## tetragonal CuGaSe2 (101) with an orthorhombic KCuO2 (010) overlayer, fit 2
r2SCAN+rVV10 results
W_sep: 0.156 J m⁻²
d_min (film–substrate): 3.29 Å
interface dipole Δ: -0.924 eV

## tetragonal Ba2ZnN2 (001) with a rock-salt MgO (100) overlayer
r2SCAN+rVV10 results
W_sep: 0.630 J m⁻²
d_min (film–substrate): 2.34 Å
interface dipole Δ: 1.80 eV

## rocksaline MgMoN2 (0001) with a hexagonal Pr (0001) overlayer
r2SCAN+rVV10 results
remark: this method failed a lab check: work of separation
W_sep: 2.51 J m⁻²

## Cd(0001) on SnO(001) (litharge structure)
r2SCAN+rVV10 results
remark: this method failed a lab check: a work of adhesion's change between two substrates
W_sep: 0.38 J m⁻²
work of adhesion (capped at twice the metal surface energy): 0.38 J m⁻²
Young's contact angle: 100 degrees